Calculated properties

ErGa₂/AlGaN₂(0001̄) metal-semiconductor junction; r²SCAN; interfacial energy γ: 0.85 J/m^2
SrVO₃/ZnO(0001̄) metal-semiconductor junction; r²SCAN; interfacial energy γ: 0.75 J/m^2
W₂B/α-Ga₂O₃(0001) metal-semiconductor junction; r²SCAN; interfacial energy γ: 2.20 J/m^2
NbAl₃/Ge(111) metal-semiconductor junction; r²SCAN; interfacial energy γ: 1.25 J/m^2
Pd₂Ge/3C-SiC(100) metal-semiconductor junction; r²SCAN; interfacial energy γ: 1.26 J/m^2
TaSn₂/6H-SiC(0001) metal-semiconductor junction; r²SCAN; interfacial energy γ: 1.51 J/m^2
GdSi₂/ZnS(110) metal-semiconductor junction; r²SCAN; interfacial energy γ: -0.90 J/m^2
Sm/GaN(0001̄) metal-semiconductor junction; r²SCAN; interfacial energy γ: -2.30 J/m^2
WSi₂/Si(110) metal-semiconductor junction, with interfacial Ti; r²SCAN; interfacial energy γ: 1.02 J/m^2
YAg/AlN(0001) metal-semiconductor junction; r²SCAN; interfacial energy γ: 1.17 J/m^2
LaPt₂/4H-SiC(0001) metal-semiconductor junction; r²SCAN; interfacial energy γ: 1.00 J/m^2
RhPb/6H-SiC(0001) metal-semiconductor junction; r²SCAN; interfacial energy γ: 0.36 J/m^2
NiSb/Ga₂AsSb(001) metal-semiconductor junction; r²SCAN; interfacial energy γ: 0.73 J/m^2
ZrRu/Ge(110) metal-semiconductor junction; r²SCAN; interfacial energy γ: 0.46 J/m^2
Y/AlAs(110) metal-semiconductor junction; r²SCAN; interfacial energy γ: -2.20 J/m^2
Ni2Ge on BAs(001); r²SCAN; interfacial energy γ: 0.91 J/m^2
Ti₃Cu₄/3C-SiC(110) metal-semiconductor junction; r²SCAN; interfacial energy γ: 1.02 J/m^2
Er/ZnS(110) metal-semiconductor junction; r²SCAN; interfacial energy γ: -4.53 J/m^2
HfC on GaP(110); r²SCAN; interfacial energy γ: 1.07 J/m^2
ZrC/N-terminated diamond(100) metal-semiconductor junction; r²SCAN; interfacial energy γ: 3.83 J/m^2
Ta₂AlC/Ge(111) metal-semiconductor junction; r²SCAN; interfacial energy γ: 0.74 J/m^2
Ta₃Sb/6H-SiC(0001) metal-semiconductor junction; r²SCAN; interfacial energy γ: 1.72 J/m^2
Sc₂Pt/ZnSe(001) metal-semiconductor junction; r²SCAN; interfacial energy γ: -0.72 J/m^2
Hf5Ga3 on AlGaN2(000-1); r²SCAN; interfacial energy γ: -0.52 J/m^2
PdGe/InGaAs₂(001) metal-semiconductor junction; r²SCAN; interfacial energy γ: 0.76 J/m^2
W/CdSe(0001) metal-semiconductor junction; r²SCAN; interfacial energy γ: 1.74 J/m^2
Li/CdS(0001) metal-semiconductor junction; r²SCAN; interfacial energy γ: -4.39 J/m^2
PtZn/4H-SiC(0001̄) metal-semiconductor junction; r²SCAN; interfacial energy γ: 1.25 J/m^2
Sc3Si5 on CdZnTe2(001); r²SCAN; interfacial energy γ: -0.14 J/m^2
Ir/AlP(001) metal-semiconductor junction; r²SCAN; interfacial energy γ: 0.68 J/m^2
PdBi₂/InAs(100) metal-semiconductor junction; r²SCAN; interfacial energy γ: 0.61 J/m^2
HfGe₂/InGaAs₂(110) metal-semiconductor junction; r²SCAN; interfacial energy γ: 0.67 J/m^2